compound; space group; functional; result
MnAl₃₀HfO₄₈; P1; r2SCAN; "volume of the conventional unit cell 680.8 Å³; number of atoms in the cell 80"
Na₃LiAl₄C₄; P6̄m2; PET-OMAD-S (machine-learned potential); "unit-cell volume 178.1 Å³; number of formula units Z 1; volume per atom 14.84 Å³"
Lu3RuGa2Zn3; P-62m; HSE06; "unit cell volume (Z = 1) 172.5 Å³; volume per atom 19.17 Å³"
Lu₆WO₁₂; R3̄; PET-OMat-S (machine-learned potential); "unit cell volume (hexagonal axes) 734.5 Å³; number of atoms in the cell 57"
Ni₆Ir; C2/c; r2SCAN; volume of the conventional unit cell (Z = 8) 625.5 Å³
NiAs-type CrSb; -; r2SCAN; "volume of the conventional unit cell 84.53 Å³; number of formula units Z 2"
Ba₃TaNbCrO₉; P3m1; PBEsol; "unit cell volume 194.6 Å³; number of formula units Z 1; volume per atom 12.97 Å³"
Cs5CuAs2; R-3m; r²SCAN+rVV10; volume of the unit cell (hexagonal axes, Z = 3) 903.6 Å³
PbMnO₃; R3̄m; r²SCAN+U; unit cell volume (hexagonal axes, 90 atoms) 1207 Å³
Ti₅Cu; Cmmm; PBEsol; "conventional cell volume (12 atoms) 189.3 Å³; volume per atom 15.77 Å³"
Hg₂Zn₃Se₄Te; R3m; BEEF-vdW; "cell volume (hexagonal axes) 850.4 Å³; number of formula units Z 3; volume per atom 28.35 Å³"
Sr₃Al₁₀Si₂; I4/mmm; r2SCAN; "unit cell volume 647.1 Å³; number of atoms in the cell 30; volume per atom 21.57 Å³"
Bi₁₆HgZr₁₅O₅₆; P1; r2SCAN; "unit cell volume 1316 Å³; number of formula units Z 1; volume per atom 14.95 Å³"
Ga₂AlN₂Sb; P3m1; PBEsol; cell volume V (Z = 1) 94.67 Å³
Mg₂Cd₂P₂BrCl; C2; PBE; "unit-cell volume 461.9 Å³; number of atoms in the cell 16"
VMnCo₂; Fm3̄m; r2SCAN; "cell volume (16 atoms) 189.8 Å³; volume per atom 11.86 Å³"
Si₆Sn₅Ge; Cm; PBE; "cell volume 651.9 Å³; number of formula units Z 2; volume per atom 27.16 Å³"
Sn5Ge3Te4; Cm; rVV10; unit-cell volume (24 atoms) 825.5 Å³
Ba₃Pd₂Ag₂; Immm; r2SCAN; "conventional cell volume (14 atoms) 426.0 Å³; volume per atom 30.43 Å³"
CoZn₃Te₄; P4̄2m; PET-OMat-S (machine-learned potential); cell volume V (Z = 1) 230.6 Å³
Pb₂VO₂(SeO₃)₂Cl; P2₁; PBEsol; "unit cell volume 435.4 Å³; number of formula units Z 2"
Li₃TaO₄; P2/c; HSE06; conventional cell volume (16 atoms) 149.3 Å³
InB₃P₄; P4̄3m; GFN1-xTB (tight binding); "volume of the conventional unit cell 124.5 Å³; number of formula units Z 1"
Rb₂Pa₂Te₅; Cmce; r²SCAN+rVV10; volume of the unit cell (Z = 4) 1279 Å³
Ti6MoCo5; Cmmm; PBEsol; "cell volume V 312.7 Å³; number of atoms in the cell 24"
CaHBr; P4/nmm; r2SCAN; volume of the conventional unit cell (6 atoms) 120.8 Å³
Zr₃Cu₂Si₄; C2/m; r2SCAN; volume of the conventional unit cell (18 atoms) 283.5 Å³
HgMg4STe4; R3m; r²SCAN+D3(BJ); "cell volume V (hexagonal axes) 935.5 Å³; number of formula units Z 3"
TaMoRuPt; Pmmm; r2SCAN; "cell volume V 61.31 Å³; number of atoms in the cell 4"
PbSb2O6-type SrSb2O6; P-31m; r2SCAN; cell volume V (9 atoms) 130.8 Å³
NiCuAl2; P4/mmm; PBE; volume of the unit cell (4 atoms) 50.72 Å³
K₈Pr₆Se₃S₁₂; P2; r²SCAN+rVV10; "unit cell volume 820.4 Å³; number of atoms in the cell 29"